Simulation summary

Within PET-OMAD-S (machine-learned potential), MgZnS$_2$ (Pmn2$_1$, no. 31) is found to have a cell volume V of 166.6 Å³ and a number of formula units Z of 2.